DFT results

compound; symmetry; theory; field gradient Vzz (Sn) [×10²¹ V/m²]; field gradient's asymmetry (Sn)
Cu2Mn3Sn(PO4)6; P1; r2SCAN+U; -8.66; 0.47